Hf2InC MAX phase (P63/mmc) / DFT (r2SCAN) / 300 K resistivity of 8-nm-wide square nanowires calculated with the r²SCAN functional 18.8 μΩ·cm
KₓAg₁₋ₓNbO₃ (x = 0.5)/LaAlₓIn₁₋ₓO₃ (x = 0.75) heterojunction (substrate: K₀.₅Ag₀.₅NbO₃(001)) / a dielectric-dependent hybrid + spin-orbit coupling / ΔEv (K₀.₅Ag₀.₅NbO₃ relative to LaAl₀.₇₅In₀.₂₅O₃) 0.380 eV / calculated Eg(K₀.₅Ag₀.₅NbO₃) 2.731 eV / calculated Eg(LaAl₀.₇₅In₀.₂₅O₃) 6.241 eV